Computed values

Task: estimate the r²SCAN shifted to the HSE06 gap result for AuLaOTe (#67).
Answer: calculated energy difference ΔE (absorption onset minus band gap) 1.02 eV, direct absorption edge (α = 10 μm⁻¹) 2.68 eV, α_dir(589 nm) 0.58 per μm and theoretical maximum power conversion efficiency of a 0.5 μm thick solar cell from direct absorption 10.3 %

Task: estimate the r²SCAN+rVV10 shifted to the HSE06 gap result for SrYCuTe2Se (Cmcm).
Answer: calculated energy difference ΔE (absorption onset minus band gap) 0.51 eV, direct absorption edge (α = 10 μm⁻¹) 2.97 eV, α_dir(589 nm) 2.3 per μm and theoretical maximum power conversion efficiency of a 0.5 μm thick solar cell from direct absorption 16.6 %

Q: What does r²SCAN+rVV10 shifted to the HSE06 gap give for CsCu3TiSe4 (P21/m)?
A: The calculated energy difference ΔE (absorption onset minus band gap) is 0.39 eV, the direct absorption edge (α = 10 μm⁻¹) is 2.73 eV, the α_dir(589 nm) is 0.00 per μm and the theoretical maximum power conversion efficiency of a 0.5 μm thick solar cell from direct absorption is 10.4 %.

Task: estimate the r²SCAN shifted to the HSE06 gap result for CrInS2 (#8).
Answer: calculated energy difference ΔE (absorption onset minus band gap) 0.37 eV, direct absorption edge (α = 10 μm⁻¹) 1.88 eV, α_dir(589 nm) 25 per μm and theoretical maximum power conversion efficiency of a 0.5 μm thick solar cell from direct absorption 19.9 %

Q: What does r²SCAN+rVV10 shifted to the HSE06 gap give for C24H28Co2 (#2)?
A: The calculated energy difference ΔE (absorption onset minus band gap) is 0.05 eV, the direct absorption edge (α = 10 μm⁻¹) is 3.17 eV, the α_dir(589 nm) is 0.00 per μm and the theoretical maximum power conversion efficiency of a 0.5 μm thick solar cell from direct absorption is 4.2 %.

Q: What does r²SCAN+rVV10 shifted to the HSE06 gap give for AlC3NS2Cl5 (#2)?
A: The calculated energy difference ΔE (absorption onset minus band gap) is 0.00 eV, the direct absorption edge (α = 10 μm⁻¹) is 1.48 eV, the α_dir(589 nm) is 0.00 per μm and the theoretical maximum power conversion efficiency of a 0.5 μm thick solar cell from direct absorption is 25.9 %.

Task: estimate the r²SCAN+rVV10 shifted to the HSE06 gap result for erniggliite (SnTl2As2S6).
Answer: calculated energy difference ΔE (absorption onset minus band gap) 0.25 eV, direct absorption edge (α = 10 μm⁻¹) 2.38 eV, α_dir(589 nm) 3.6 per μm and theoretical maximum power conversion efficiency of a 0.5 μm thick solar cell from direct absorption 21.2 %

Q: What does r²SCAN+U shifted to the HSE06 gap give for LiMn2GeO6 (P1)?
A: The calculated energy difference ΔE (absorption onset minus band gap) is 0.26 eV, the direct absorption edge (α = 10 μm⁻¹) is 3.38 eV, the α_dir(589 nm) is 0.00 per μm and the theoretical maximum power conversion efficiency of a 0.5 μm thick solar cell from direct absorption is 14.5 %.

Task: estimate the r²SCAN+rVV10 shifted to the HSE06 gap result for InSmBa2Se5 (#36) (remark: 4f levels left out).
Answer: calculated energy difference ΔE (absorption onset minus band gap) 0.15 eV, direct absorption edge (α = 10 μm⁻¹) 3.34 eV, α_dir(589 nm) 0.84 per μm and theoretical maximum power conversion efficiency of a 0.5 μm thick solar cell from direct absorption 19.1 %

Task: estimate the r²SCAN+rVV10 shifted to the HSE06 gap result for TlCsAs (#12).
Answer: calculated energy difference ΔE (absorption onset minus band gap) 0.39 eV, direct absorption edge (α = 10 μm⁻¹) 0.99 eV, α_dir(589 nm) 19 per μm and theoretical maximum power conversion efficiency of a 0.5 μm thick solar cell from direct absorption 7.4 %

Q: What does r²SCAN shifted to the HSE06 gap give for RaSrPb2O6 (Pmc21)?
A: The calculated energy difference ΔE (absorption onset minus band gap) is 0.39 eV, the direct absorption edge (α = 10 μm⁻¹) is 1.68 eV, the α_dir(589 nm) is 15 per μm and the theoretical maximum power conversion efficiency of a 0.5 μm thick solar cell from direct absorption is 22.2 %.

Task: estimate the r²SCAN+rVV10 shifted to the HSE06 gap result for RbSO2Br (#59).
Answer: calculated energy difference ΔE (absorption onset minus band gap) 0.01 eV, direct absorption edge (α = 10 μm⁻¹) 2.71 eV, α_dir(589 nm) 0.00 per μm and theoretical maximum power conversion efficiency of a 0.5 μm thick solar cell from direct absorption 8.6 %